Compound; Space group; System; Theory; Cell volume per atom [Å^3/atom]
ordered Zr0.5Ti2.5S4; Cmmm, no. 65; -1.5% [001] uniaxial strain; DFT (r2SCAN); 17.0
Sc5Sb4Te; C2/m, no. 12; -; r²SCAN+rVV10; 25.1
Mg2Ag8Au; C2/m, no. 12; -; DFT (r2SCAN); 17.5
NbCu3; Cmcm; -; DFT (r2SCAN); 13.1
Ba2Fe4OS5; Pmm2, no. 25; -; DFT (r2SCAN); 21.6
Zr7N8; P-1, no. 2; -; DFT (r2SCAN); 12.7
Tb3CuSiSe7; P63, no. 173; -; DFT (r2SCAN); 23.2
Ni3Ga2Ge; C2/m, no. 12; -; DFT (r2SCAN); 13.2